Simulation summary

Within PET-OMat-S (machine-learned potential), RuCu₃Ga₅ in I4̄m2 is found to have a bulk modulus K of 93 GPa.